Calculations on rhombohedral Cs4Bi2MnCl12 [R-3m] with r²SCAN+U+rVV10 yield an ab-plane effective electron mass of 0.64 m_0 and a m_e*[001] of 1.7 m_0.
With r²SCAN+U+rVV10, we obtain for InCrSbF6 [P1] an intralayer hole effective mass of 4.5 m_0, a density-of-states mass m_d* for holes of 2.8 m_0, an effective density of states in the valence band at room temperature of 1.1e+20 per cm³, an energy separation to the next valence band of the same spin of 0.47 eV and a splitting between the highest spin-up and highest spin-down valence states of 0.72 eV.
Calculations on a cadmium monovacancy (VCd) in wurtzite-stannite Cu2CdGeS4 (Δμ at the growth limit of lowest defect ΔH_f) with r²SCAN with HSE06 band edges (remark: further charges may be stable) yield a defect formation energy E^f for a mid-gap Fermi level of 0.93 eV.
With optB88-vdW, we obtain for monoclinic Ga2Al2As3Sb [C2] a calculated energy gap of 0.76 eV.
With r²SCAN with HSE06 band edges, we obtain for germanium-site arsenic (AsGe) in cubic Ca2Ge (Δμ at the growth limit of lowest defect ΔH_f) a defect formation energy E^f for a mid-gap Fermi level of -0.51 eV.
Calculations on TiPt8 [I4/mmm] (+0.5% uniaxial strain along [001]) with PET-OMat-S (machine-learned potential) yield an elastic strain energy of 0.164 meV per atom and a uniaxial normal stress (compression negative) of 0.666 GPa.
With r2SCAN, we obtain for orthorhombic Ba4RhO [Cmcm] an interband imaginary permittivity ε″ at 3 eV of 5.3 and an interband imaginary permittivity ε″ at 5 eV of 3.1.
Calculations on rhombohedral PdHf3S6 [R-3] with r2SCAN yield a closest Hf–S contact distance of 2.53 Å and a closest Pd–S contact distance of 2.61 Å.
Calculations on a neutral Ir vacancy in Ti2Ir2In [P4/mbm] (40-atom cell) with r2SCAN yield an electronic DOS in a window of about ±0.4 eV centered on the Fermi energy of 0.619 states/eV per atom.
Calculations on monoclinic VP4O12 [P21] with r²SCAN+U shifted to the HSE06 gap yield a refractive index n (λ → ∞) of 1.64, an electronic dielectric constant of 2.70, an optical constant n at 589 nm of 1.68, a Δn (long-wavelength limit) of 0.129, a 589 nm birefringence of 0.159 and an Abbe no. of 22.
Calculations on SiC [P3m1] (-1.5% biaxial strain in the (11-20) plane) with BEEF-vdW yield a lowest optical phonon frequency at Γ (imaginary shown as negative) of 166.2 cm-1.
With r²SCAN+SOC, we obtain for trigonal LiAc3Co2O9 [P-3m1] a magnetic anisotropy constant K of 0.034 MJ/m³ and an anisotropy energy E_ani of 0.019 meV per magnetic atom.
Calculations on trigonal Sr3ScV2O9 [P-3m1] with r²SCAN+U yield a ħω_p (intraband, unscreened) of 1.55 eV, a lowest plasmon energy of 0.97 eV, a width of the transparent region above the plasmon frequency of 1.48 eV, a solar absorptance of an opaque sample of 79 %, a visible light transmission (VLT) through a 10 nm film of 87 % and a mean interband ε″ (800–2500 nm) of 1.6.
Calculations on Li2Cr3WO8 [Cc] with r²SCAN+U yield a m_h* along b of 1.8 m_0, an effective hole mass along a direction tilted 20° from the c axis of 2.0 m_0 and an effective mass of holes at 20° to the bc-plane normal of 4.6 m_0.
With r²SCAN+rVV10, we obtain for the (30-1) surface of monoclinic Zn2TeSe [Cm] (outermost layer ZnTeSe (out of Zn3Te2Se2), subsurface Zn and, on the other side, outermost layer Zn2TeSe (out of Zn3Te2Se2), subsurface Zn) an avg. surface energy γ_s of 0.56 J m-2, an occupied surface-state level above the bulk VBM of 0.59 eV, an energy of the lowest unoccupied surface state below the CBM of 0.15 eV and a mean tensile surface stress τ (in-plane average) of 0.4 N/m.
Calculations on hexagonal Ni2Ta9Se6 [P-62m] with r2SCAN yield a mean Ni Bader volume of 15.3 Å^3, a mean Ta Bader volume of 15.5 Å^3 and a mean Se Bader volume of 24.6 Å^3.
With r2SCAN, we obtain for orthorhombic TaVAl [Imma] a magnitude of e²qQ/h at the V site of 2.02 MHz, a position of the highest-frequency peak in the vanadium NQR spectrum of 0.429 MHz, a principal component of the electric field gradient at the aluminum site of -2.77 ×10²¹ V/m², an Al quadrupolar asymmetry parameter η_Q of 0.91, a magnitude of e²qQ/h at the Al site of 9.83 MHz and a position of the highest-frequency peak in the aluminum NQR spectrum of 2.64 MHz.
Calculations on tetragonal NiPt6In [P4/mmm] with r2SCAN yield a N(E_F) with SOC of 0.98 per eV per atom.
Calculations on tetragonal Ta5Cu4Si4 [I4/m] with r2SCAN yield a C11 of 334 GPa, a C12 of 154 GPa, a C13 of 147 GPa, a C33 of 323 GPa, a C44 of 142 GPa and a C66 of 124 GPa.
With r2SCAN, we obtain for orthorhombic WPt [Pmma] an electrical resistivity at 300 K of 16.0 μΩ cm.
With r2SCAN, we obtain for orthorhombic TiNb3Al4 [Pmn21] an E_f of -0.31 eV/atom.
Calculations on trigonal La6Ge2VS14 [P3] with r2SCAN yield a formation energy relative to the convex hull of 0.0 meV per atom, a cohesive energy of the solid of 5.29 eV/atom and a ρ of 4.51 g/cc.
With r²SCAN+rVV10 shifted to the HSE06 gap, we obtain for monoclinic CsRb2KCl4 [P2/m] a threshold energy for direct absorption of 1 per micrometer of 6.29 eV, a calculated absorption edge offset above E_g of 0.04 eV, a threshold energy for direct absorption of 10 per micrometer of 7.09 eV, a direct-transition absorption coefficient α(589 nm) of 0.00 per μm and a theoretical maximum power conversion efficiency of a 0.5 μm thick solar cell from direct absorption of 0.0 %.
With r²SCAN+rVV10, we obtain for FePdSe4 [C2/m] a d(log moment)/d(log volume) of 0.67 and a bulk modulus B of 46.2 GPa.
With HSE06+SOC, we obtain for electrons in Si2Se3S [Cm] a thermoelectric power (TEP) at 600 K with doping of 1e+18 per cubic centimetre of -574 μV K⁻¹, a thermoelectric power (TEP) at 600 K with doping of 1e+19 per cubic centimetre of -377 μV K⁻¹, a thermoelectric power (TEP) at 600 K with doping of 1e+20 per cubic centimetre of -189 μV K⁻¹ and a thermoelectric power (TEP) at 600 K with doping of 1e+21 per cubic centimetre of -64 μV K⁻¹.
Calculations on triclinic CuC3NH4I [P-1] with r²SCAN+rVV10 yield a pressure coefficient of the band gap dE_g/dP of -28.7 meV/GPa, a calculated change in band gap per unit volumetric strain of 0.46 eV, a calculated direct-gap volume deformation potential a_V of -0.41 eV and a bulk modulus B of 16.1 GPa.
Calculations on silicon-site boron (BSi) in monoclinic Ti2Pt2SnSi [Pm] (Wyckoff position 1a at (0.25, 0, 0.24), chemical potentials most favourable to the defect) with r²SCAN with HSE06 band edges yield a defect formation energy E^f for a mid-gap Fermi level of 2.63 eV.
Calculations on chromium-site manganese (MnCr) in tetragonal Ta2CrB2 [P4/mbm] (1 in every 6 substituted) with rMS-RPBEl (remark: doubtful: it includes the strain energy of another functional's geometry) yield a substitutional energy of -0.06 eV.
With r²SCAN+D3(BJ), we obtain for AsO2 [Im-3m] a calculated energy gap of 0.00 eV.
Calculations on orthorhombic Zr2NbNi2 [Immm] with PET-OMat-S (machine-learned potential) yield an incompressibility of 135 GPa.
With r²SCAN+SOC, we obtain for monoclinic SrBiO3 (remark: The undoped crystal's own electrons and holes change the coefficient by 10 μV/K or more up to 10¹⁸ per cm³ at 600 K and up to 10¹⁹ at 900 K, and the second set's often at heavier doping and lower temperature too. Those values, of which some even have their sign reversed, hang on the gap, and on giving electrons and holes the same relaxation time. r2SCAN usually makes a gap too narrow. HSE06 gives these bands a gap of 1.06 eV) a Seebeck coefficient S of the undoped material at 600 K of -179 μV K⁻¹ and a Seebeck coefficient S of the undoped material at 900 K of -136 μV K⁻¹.
Calculations on V4CuAgGa2 [Pm] with PET-OMat-S (machine-learned potential) yield a V/N of 14.3 Å³/atom.